Compound & Symmetry & Functional & Cell volume (Z = 2) [Å³] \\
\hline
LaNi$_{4}$Rh intermetallic & Cmmm & DFT-r2SCAN & 176.0 \\